Calculated properties

| formula | symmetry | theory | electron population outside the atomic regions per formula unit |
|---|---|---|---|
| Yb5Sn3 | I4/mcm | r²SCAN | 0.02 |